Calculated properties

PET-OMAD-S (machine-learned potential) run on ScPb2PS6 [Fm-3m] finished: volume of the conventional unit cell (40 atoms) = 816.4 Å³, volume per atom = 20.41 Å³
r²SCAN run on Li2BaGe2 [I4/mmm] finished: unit cell volume = 232.2 Å³, number of atoms in the cell = 10, volume per atom = 23.22 Å³
EAM (force field) run on L12 Au3Cu finished: unit-cell volume = 62.84 Å³, number of formula units Z = 1
r2SCAN+SOC run on TiGaAs [P4/nmm] finished: unit-cell volume (Z = 2) = 100.5 Å³
r²SCAN run on FePtF6 [P-31c] finished: unit cell volume (Z = 2) = 198.2 Å³
r2SCAN+rVV10 run on Zr2O2SeS [P4mm] finished: unit-cell volume (Z = 1) = 85.74 Å³, volume per atom = 14.29 Å³
r2SCAN+rVV10 run on C14H17NO5 [P21] finished: unit-cell volume (Z = 2) = 655.6 Å³, volume per atom = 8.860 Å³
PET-OMat-S (machine-learned potential) run on NbNi2Ag3Al2 [P3m1] finished: volume of the conventional unit cell (Z = 1) = 126.1 Å³, volume per atom = 15.76 Å³
PBE run on TaWN2 [P3m1] finished: cell volume = 168.5 Å³, number of formula units Z = 4
PBE run on wittichenite BiCu3S3 finished: unit-cell volume = 555.0 Å³, number of formula units Z = 4, volume per atom = 19.82 Å³
WC run on PtCo3Al4 [P4/mmm] finished: cell volume V (Z = 1) = 97.16 Å³
r2SCAN+U run on FeGa2GeO6 [C2/c] finished: unit cell volume (Z = 4) = 427.2 Å³
PBE run on CaRu6B4 [P-6m2] finished: unit cell volume (Z = 1) = 129.6 Å³
PBE run on zinc blende AlP finished: unit cell volume = 167.0 Å³, number of atoms in the cell = 8
LDA run on NbAs [I4_1md] finished: unit-cell volume (8 atoms) = 134.4 Å³
rigid-ion Morse (force field) run on TiSiO4 [P321] finished: volume of the conventional unit cell = 226.1 Å³, number of formula units Z = 2
PET-MAD-S 1.6 (machine-learned potential) run on MgZrF6 [Fm-3m] finished: unit cell volume (Z = 4) = 508.7 Å³, volume per atom = 15.90 Å³
r²SCAN run on Ca2Au2In3Ga [Cm] finished: unit cell volume = 361.9 Å³, number of formula units Z = 2
r2SCAN+D3 run on half-Heusler HfPtSn finished: volume of the unit cell = 252.4 Å³, number of formula units Z = 4, volume per atom = 21.03 Å³
r2SCAN+rVV10 run on Co3AlNi2 [P3m1] finished: conventional cell volume = 66.23 Å³, number of atoms in the cell = 6
r2SCAN+U+rVV10 run on CuPuBr5 [C2/c] finished: volume of the unit cell = 920.6 Å³, number of formula units Z = 4
r²SCAN run on Mn8Ge [Fmmm] finished: conventional cell volume (Z = 4) = 534.6 Å³
optB88-vdW run on BaAgZnIn [R3m] finished: volume of the conventional unit cell (hexagonal axes) = 340.4 Å³, number of formula units Z = 3
PBEsol run on AgSbSSe [P2_1/m] finished: volume of the unit cell = 171.9 Å³, number of atoms in the cell = 8
r²SCAN run on Sc2CF2 MXene [P-3m1] finished: conventional cell volume (5 atoms) = 62.81 Å³
r2SCAN0 run on alpha-WSi2 finished: volume of the unit cell (6 atoms) = 79.14 Å³, volume per atom = 13.19 Å³
LAK run on Lu3InS [Pm-3m] finished: unit cell volume = 128.2 Å³, number of formula units Z = 1
rVV10 run on Fe3SnTe2 [P6_3/mmc] finished: unit cell volume = 259.8 Å³, number of formula units Z = 2, volume per atom = 21.65 Å³
r2SCAN+rVV10 run on MoSe4 [Cccm] finished: conventional cell volume = 467.2 Å³, number of formula units Z = 4
r²SCAN run on Ni2CuIn [P4/mmm] finished: unit cell volume (4 atoms) = 51.82 Å³
r2SCAN+U run on FeF3 [P4_332] finished: conventional cell volume = 239.2 Å³, number of formula units Z = 4, volume per atom = 14.95 Å³
r²SCAN run on Pt2FeGa [I4/mmm] finished: unit cell volume (Z = 2) = 114.0 Å³